Computed values

compound & space group & theory & result \\
\hline
V₂SiGe₃ & No. 38 & PET-OMat-S (machine-learned potential) & volume of the conventional unit cell (12 atoms) 172.5 Å³ \\
Mo₅W₂Ta & No. 139 & HSE06 & volume of the conventional unit cell (16 atoms) 252.2 Å³; volume per atom 15.76 Å³ \\
ZnMgO₂ & No. 160 & LDA & volume of the conventional unit cell (hexagonal axes) 138.5 Å³; number of atoms in the cell 12 \\
antifluorite Rh₂P & - & r2SCAN & volume of the conventional unit cell 167.2 Å³; number of formula units Z 4; volume per atom 13.93 Å³ \\